Computed values

With r²SCAN, we obtain for a H-type lanthanum disilicate(001) slab (space group #2) (against: SiC) a surface semilocal ionisation energy of 6.73 eV and a surface semilocal electron affinity of 1.49 eV. Calculations on a cubic Y3ScO6(111) slab (space group #206) with r2SCAN+rVV10 yield a surface semilocal ionisation energy of 6.23 eV and a surface semilocal electron affinity of 1.96 eV. With r2SCAN+rVV10, we obtain for a monoclinic InNbMoO7(10-1) slab (space group #11) a surface semilocal ionisation energy of 8.54 eV and a surface semilocal electron affinity of 6.24 eV. With r²SCAN, we obtain for a zircon-type holmium orthovanadate(100) slab (remark: 4f levels left out) a surface semilocal ionisation energy of 8.01 eV and a surface semilocal electron affinity of 4.68 eV.